First-principles data

Q: What does r2SCAN meta-GGA give for Zr3NbFe8 (space group R3m, #160)?
A: The E_f is -0.14 eV/atom.

Q: What does DFT-LDA give for Ag5Sn (space group Cmmm, #65)?
A: The E_f is -0.01 eV/atom.

Q: What does r2SCAN meta-GGA give for Nb4AlC2Sb (space group P-6m2, #187)?
A: The E_f is -0.50 eV/atom.

Q: What does r2SCAN meta-GGA give for FeAlAm3S7 (space group P63, #173)?
A: The E_f is -1.61 eV/atom.

Task: estimate the r2SCAN meta-GGA result for Bi2MgInO6 (space group R3).
Answer: E_f -1.63 eV/atom

Task: estimate the rev-vdW-DF2 result for Ba6Al4(B6O13)(B6O14)(BO3)2 (space group P-1, #2).
Answer: E_f -2.88 eV/atom

Task: estimate the r2SCAN meta-GGA result for Mn3CP (space group Cmcm, #63).
Answer: E_f -0.31 eV/atom

Q: What does MACE-MPA-0 (machine-learned potential) give for SiSn (space group P63mc, #186)?
A: The E_f is 0.14 eV/atom.

Task: estimate the r2SCAN meta-GGA result for MgAl3O (space group P3m1, #156).
Answer: E_f -1.08 eV/atom

Q: What does r2SCAN+rVV10 give for Y4GaTeSe2 (space group P2/m, #10)?
A: The E_f is -1.63 eV/atom.

Q: What does rev-vdW-DF2 give for Cs2Ag2HfSe2S2 (space group C2, #5)?
A: The E_f is -1.12 eV/atom.

Q: What does r2SCAN meta-GGA give for LiTbGe (space group P-62m, #189)?
A: The E_f is -0.82 eV/atom.

Q: What does r2SCAN meta-GGA give for Ta2WMo (space group P4/mmm, #123)?
A: The E_f is -0.15 eV/atom.

Q: What does r2SCAN meta-GGA give for Ca2PdZn (space group P21/m)?
A: The E_f is -0.52 eV/atom.

Q: What does SOGGA give for BaSrLa2Zn4Si4 (space group C2/m, #12)?
A: The E_f is -0.54 eV/atom.

Task: estimate the r2SCAN meta-GGA result for CrMoN4 (space group Pmmn, #59).
Answer: E_f -0.34 eV/atom